With r2SCAN+rVV10 with HSE06 band edges, we obtain for Pm-3m SrTl(110) on Pbcn Rh2O3(001) (remark: this method failed a lab check: a barrier's change between two metals on one substrate) an electron barrier of 1.02 eV and a hole barrier of 1.54 eV.

Calculations on Cs6K3AlSb4 (P63/mmc, No. 194) with r2SCAN+rVV10 yield an energy of formation of -0.64 eV per atom.

With r2SCAN+rVV10, we obtain for a film of cubic BaZrO3(100) on hexagonal Ru(10-10) (remark: this method missed its lab check) a static permittivity of the film's bulk crystal along the normal of 50.1 and an electronic permittivity of the film's bulk crystal along the normal of 4.51.

Calculations on Ba2MnTe2F2 (P-4m2, No. 115) with r2SCAN+rVV10 yield a gap slope with pressure of -3.8 meV/GPa, a calculated gap slope with log volume of 0.16 eV, a calculated least direct gap slope with log volume of 0.77 eV, a log moment slope with log volume of 0.21 and a hydrostatic bulk modulus of 43.4 GPa.

With DFT (r2SCAN), we obtain for Ti3SiO (Cmcm) an energy of formation of -1.60 eV per atom.

Calculations on Ni2(SeO3)(SeO4) (Cm) with r2SCAN+U+rVV10 yield a net moment of 0.00 μB per atom.

With r2SCAN+rVV10, we obtain for Ti9Te16 (P2/m, No. 10) a states at the Fermi level per eV per atom of its element (Ti 3d) of 1.09, a states at the Fermi level per eV per atom of its element (Te 5s) of 0.007 and a states at the Fermi level per eV per atom of its element (Te 5p) of 0.14.

With r2SCAN+rVV10, we obtain for a film of D88 Ti5Si3(10-10) on cubic Bi4Si3O12(110) a shortest distance across of 1.81 Å and an interface dipole of -0.541 eV.

With DFT (r2SCAN), we obtain for Y2Ir4AlGe3 (P-4m2) an electrons per atom (filled shells, Y 4d) of 2.0, a band centre from the Fermi level (filled shells, Y 4d) of -2.90 eV, an electrons per atom (filled shells, Ir 5d) of 8.1, a band centre from the Fermi level (filled shells, Ir 5d) of -3.12 eV, an electrons per atom (filled shells, Al 3p) of 2.0 and a band centre from the Fermi level (filled shells, Al 3p) of -4.02 eV.

Calculations on Cu8Al3 (C2/m, No. 12) with DFT (PBEsol) yield an energy of formation of -0.20 eV per atom.

Calculations on In2ZrS3 (P21/m, No. 11) with r2SCAN+rVV10 yield a bulk over shear modulus of 1.84, a longitudinal sound speed of 3.06 km/s, a transverse sound speed of 1.72 km/s, a mean sound speed of 1.91 km/s, a Debye temperature of 196 K and a minimum lattice thermal conductivity of 0.43 W/(m K).

With r2SCAN+U, we obtain for MoO(PO4) (Cc, No. 9) a mean spins with what they induce (Mo) of 1 μB.